1. In3Ga2Sb5 [Cm]: r²SCAN average distance d_avg from Ga to the 4 nearest atoms 2.680 Å